DFT results

compound	space group	case	method	remark	heat of formation [eV/atom]
ZnHfO3	R-3	-	DFT (LDA)	doubtful: it includes the strain energy of another functional's geometry	-2.96
Mn4Cr8Si23	C2	-	DFT (r2SCAN)	-	-0.23
Ba8Bi4O17	Cm	-	DFT (r2SCAN)	-	-2.18
In4NP2As	Cm	-	DFT-PBEsol	-	-0.05
ordered AgInTe1.5Se0.5	C2	-	DFT-PBEsol	-	-0.25
CdO0.023Se0.977	P6_3mc	randomly mixed alloy	r2SCAN+rVV10	-	-0.73
Sc2RaF8	C2	-	DFT (r2SCAN)	-	-4.23
AuSnAs2	C2/m	-	DFT (r2SCAN)	-	-0.06
Al6Ga2Ni	Immm	-	DFT (r2SCAN)	-	-0.18
La2RhAl7	P-4m2	-	DFT (r2SCAN)	-	-0.55
Li2NaSb	R3m	-	DFT (LDA)	-	-0.54
VTiC	P4/nmm	-	DFT-PBEsol	-	-0.60
ZrNi2ZnO5	Cm	-	r2SCAN+U	-	-2.11
Mo4Ru5Ag	C2/m	-	hybrid DFT (HSE06)	doubtful: it includes the strain energy of another functional's geometry	0.17
molybdenum iron boride	P4/mbm	-	SevenNet-0 (machine-learned potential)	-	-0.51
Cu3YO6	C2/m	-	r2SCAN+U+rVV10	-	-1.39